hexagonal strontium nickelate (space group P6_3mc); r2SCAN+U (remark: without LO-TO splitting); highest Γ-point phonon frequency 678 cm⁻¹
Sc2Ru3Si (space group P63/mmc); r2SCAN meta-GGA; cell volume per atom 15.8 Å3/atom
rhombohedral cesium praseodymium sulfide CsPrS2 (space group R-3m); r2SCAN+rVV10; Cs c-axis RMS displacement at 298 K 0.115 Å; u_rms,⊥c(Cs, 298 K) 0.140 Å; Pr c-axis RMS displacement at 298 K 0.100 Å; u_rms,⊥c(Pr, 298 K) 0.086 Å; S c-axis RMS displacement at 298 K 0.100 Å; u_rms,⊥c(S, 298 K) 0.099 Å
cubic zirconium carbide, uniaxial [111] strain of -1%; CHGNet 0.3.0 (machine-learned potential); energy difference ΔE with respect to the unstrained lattice 1.237 meV/atom; stress along the uniaxial loading direction (positive for tension) -2.757 GPa
La3AsO (space group Pm-3m), (111) surface; r2SCAN+rVV10; specific surface energy 0.89 J/m²
Ti2WRe (space group Fm-3m); GGA-PBEsol; rigidity modulus 49 GPa; Young modulus 138 GPa
rhombohedral ordered In0.5Al0.5O (space group R-3m); r2SCAN meta-GGA; solar absorptance at zero transmittance 68 %; daylight transmittance of a 10 nm film 46 %; width of the hyperbolic frequency range 0.00 eV; mean interband ε″ (800–2500 nm) 6.7
Fm-3m HoS (100) covered by Pm-3m Fe4N (100); r2SCAN+rVV10; work of interfacial separation 2.07 J/m²; minimum distance across the interface d_min 2.24 Å; Φ(Fe4N) − Φ(HoS) 1.89 eV
orthorhombic Ca2MgIn intermetallic (space group Cmcm); r2SCAN meta-GGA; ε″ (interband, 3 eV) 4.7; ε″ (interband, 5 eV) 4.5
HfZr3Pd4 (space group Pm); r2SCAN meta-GGA; ε″ (interband, 3 eV) 9.6; ε″ (interband, 5 eV) 10
rhombohedral La8Ir3AsTe4 (space group R-3m); r2SCAN+rVV10; total spin moment M_spin with spin–orbit coupling (SOC) 0.73 μB per formula unit
BaIrSi2 (space group R-3m); r2SCAN meta-GGA; average QTAIM charge of Ba 1.18 e; average QTAIM charge of Ir -1.95 e; average QTAIM charge of Si 0.39 e
cubic copper tungsten selenide Cu3WSe4 (space group P-43m); HSE06 hybrid DFT; largest absolute integrated magnetization in any W atomic sphere 0.55 Bohr magnetons
LaAg2SnSe4 (space group P2/m); r2SCAN+rVV10; ratio of absorption cross-section to particle volume for a small sphere suspended in water at wavelengths of 400 to 700 nm 8.2 μm²/μm³; ratio of absorption cross-section to particle volume for a small sphere suspended in water at wavelengths of 700 to 1350 nm 5.8 μm²/μm³
orthorhombic Ca2Au3Ga4 intermetallic (space group Cmce); r2SCAN meta-GGA; width of the hyperbolic frequency range 0.00 eV; mean interband ε″ (800–2500 nm) 57
CuZn (110) on Sr-terminated SrHfO3 (010) (orthorhombic perovskite structure); r2SCAN+rVV10 (remark: this method failed a lab check: a work of adhesion's change between two substrates); work of separation (WoS) 0.77 J/m²; work of adhesion (capped at twice the metal surface energy) 0.77 J/m²; contact angle 122 deg